Simulation summary

r²SCAN+rVV10 run on delafossite CuTaN₂ (R3̄m, No. 166) finished: calculated density = 9.21 g/cm^3, ΔE vs. competing phases = 145 meV per atom, cohesion energy = 6.25 eV atom⁻¹
an independent-particle absorption spectrum (r²SCAN, shifted to HSE06's gap) run on InGaTeO₆ (P312, No. 149), gap: HSE06, wavelength: 1064, thickness: 500 finished: calculated absorption onset relative to the band gap = 0.18 eV, variation of the optical absorption onset with polarisation = 0.31 eV, α(1064 nm) = 0.00 per μm, maximum theoretical power conversion efficiency (PCE) of a solar absorber layer 500 nm thick = 4.1 %, n at 1064 nm = 1.99, optical anisotropy Δn (1064 nm) = 0.049
r²SCAN, of the electrons alone, at long wavelengths run on CaBr2 (Pnma) finished: refraction index = 1.898, birefringence Δn = 0.004
r²SCAN+rVV10 run on 1T-LiTiS₂ finished: lowest plasma energy Ep over electric-field directions = 1.27 eV, flat-surface solar absorptance = 66 %, Q_LSP (−ε′/ε″) at 633 nm = 0.00, reflectivity at 633 nm = 18 %
time-dependent LDA run on CrBeP₄ (P2/m, No. 10) finished: TDDFT principal electron energy-loss peak position = 20.9 eV
r²SCAN+U run on FeOF (Cmmm, No. 65) finished: calculated density = 4.56 g/cm^3, ΔE vs. competing phases = 69 meV per atom [lab value: FeOF (rutile, P42/mnm): density 4.55 g/cm³ (single crystal, X-ray density, X-ray cell)]
r2SCAN run on LaIrZn (P6̄2m, No. 189) finished: calculated band gap = 0.0 eV
HSE06 run on SiPCl (P3̄m1, No. 164) finished: calculated band gap = 3.1 eV
r2SCAN run on SrHg₂ (P6/mmm, No. 191) finished: flat-surface solar absorptance = 36 %, Q_LSP (−ε′/ε″) at 633 nm = 0.68, reflectivity at 633 nm = 67 %, visible light transmittance of a film 10 nm thick = 36 %, difference in %R between polarizations (λ = 633 nm) = 0 points
PBE run on W (Im-3m) finished: magnetic moment = 0.0 Bohr magnetons per atom
PBE run on antifluorite Li2S (Fm-3m), -1.2% biaxial strain in the (111) plane finished: reciprocal of the direction-averaged inverse hole effective mass = 0.719 m₀
r²SCAN+rVV10 run on Pt₂Ga₃ (101̄0) (P3̄m1, No. 164) finished: E_vac − EF = 4.6 eV